Calculated properties

Ni2 O7 Sc2 (Fd-3m) by r²SCAN+U -> specific heat capacity at 300 K 0.617 J g⁻¹ K⁻¹